DFT results

With r2SCAN+D4, we obtain for ZrTi2S6 (zirconium titanium sulfide) (C2/m, monoclinic) a formation energy per atom of -1.6 eV atom⁻¹.
With r2SCAN+U, we obtain for MgFeVO4 (magnesium iron vanadium oxide) (Imma, orthorhombic) a V/N of 10 Å^3/atom.
Calculations on CsCuO (cesium copper oxide) (Cmcm, orthorhombic) with an optimally tuned hybrid (PBE-based, with a spin-orbit correction) yield an excess of the minimum direct energy gap over E_g as predicted by the optimally tuned hybrid of 0.02 eV.
Calculations on Li2CrSiO4 (P-42c, tetragonal) with r2SCAN+U yield a V/N of 10 Å^3/atom.
With PBE+D3(BJ), we obtain for fluorite-type lutetium dihydride a bulk modulus of 97 GPa.
Calculations on NaYS2 (sodium yttrium sulfide) (R-3m, rhombohedral) with DFT-PBEsol yield a C33 of 69.16 GPa, a C44 of 26.75 GPa, a Poisson's ratio (Hill) of 0.233, a longitudinal sound speed in the polycrystalline material of 5.255 km s⁻¹, a transverse wave speed c_T in a polycrystalline solid of 3.102 km s⁻¹ and a θ_D from elastic constants of 364.8 K.
Calculations on the (001) facet of KNaTe (potassium sodium telluride) (Pnma, orthorhombic) (13.9 Å thick layer) with HSE06@PBE yield a theoretical VBM–CBM gap of 2.5 eV.
With a calculation of masses (PBEsol's bands fitted to HSE06's, without spin-orbit coupling), we obtain for MoSeS (molybdenum sulfoselenide) (P-3m1, trigonal) a HSE06 conduction-band complexity factor of 9.9, an n-type DOS effective mass m_d* at the HSE06 level of 3.32 mₑ, a HSE06 electron effective mass along the lightest direction of 0.62 mₑ, a maximum eigenvalue of the electron effective mass tensor at the HSE06 level of 1.08 mₑ, a smallest HSE06 direct gap between the first and second conduction bands near the band edge of 0.02 eV and an assured electron Fermi-surface complexity factor N_v*K* at the HSE06 level of 5.7.